{"compound": "Mn3O4", "space_group": "Cmmm, no. 65", "expt.": "Mn3O4 (I41/amd): cohesive energy 3226.6 kJ/mol, or 4.7774 eV per atom (298.15 K, atomisation enthalpy at 298 K); Mn3O4 (hausmannite, I41/amd): density 4.84 g/cm³ (given as specific gravity)", "method": "DFT-r2SCAN", "ρ [g/cm³]": 4.91, "decomposition energy (negative if stable) [meV atom⁻¹]": 123, "cohesive energy (E_coh) [eV per atom]": 4.97, "total DOS at the Fermi energy [per eV per atom]": 0.20}
{"compound": "Mn(OH)3", "space_group": "Cc, no. 9", "method": "r2SCAN+U+rVV10", "ρ [g/cm³]": 3.40, "decomposition energy (negative if stable) [meV atom⁻¹]": 22}
{"compound": "MgCd2PI3", "space_group": "Pm, no. 6", "method": "r2SCAN+rVV10", "ρ [g/cm³]": 4.46, "decomposition energy (negative if stable) [meV atom⁻¹]": 60, "cohesive energy (E_coh) [eV per atom]": 2.44}
{"compound": "Mn3NbO6", "space_group": "P1", "method": "r2SCAN+rVV10", "ρ [g/cm³]": 5.36, "cohesive energy (E_coh) [eV per atom]": 5.78}
{"compound": "Zn2PdO3", "space_group": "P4_2/mmc, no. 131", "method": "DFT-r2SCAN", "ρ [g/cm³]": 6.53, "decomposition energy (negative if stable) [meV atom⁻¹]": 44, "cohesive energy (E_coh) [eV per atom]": 3.84}
{"compound": "Ni4BeB", "space_group": "P6_222, no. 180", "method": "DFT-r2SCAN", "ρ [g/cm³]": 7.93, "decomposition energy (negative if stable) [meV atom⁻¹]": 61, "cohesive energy (E_coh) [eV per atom]": 5.02, "total DOS at the Fermi energy [per eV per atom]": 0.66}
{"compound": "LuHfNbO6", "space_group": "P2_1, no. 4", "method": "DFT-r2SCAN", "ρ [g/cm³]": 8.87, "decomposition energy (negative if stable) [meV atom⁻¹]": 85, "cohesive energy (E_coh) [eV per atom]": 7.26}
{"compound": "EuNi2Ru2B4", "space_group": "P42", "method": "DFT-PBE", "ρ [g/cm³]": 8.19, "decomposition energy (negative if stable) [meV atom⁻¹]": 0, "cohesive energy (E_coh) [eV per atom]": 5.96, "total DOS at the Fermi energy [per eV per atom]": 0.62}